compound; space group; functional; Fermi-level density of states g(E_F) in the presence of SOC [per eV per atom]; cohesive energy per atom with spin-orbit coupling (SOC) [eV atom⁻¹]
Cu3IrNi4; No. 13; DFT (r2SCAN); 0.86; 4.48